{"compound": "monoclinic Cr₂O(PO₄)", "space_group": "C2/c, monoclinic", "system": "temperature: 600 K", "method": "r2SCAN+U", "median mean free path of heat-carrying phonons [nm]": 4.2, "median vg (heat carriers) [km/s]": 3.5, "median τph (heat carriers) [ps]": 1.3}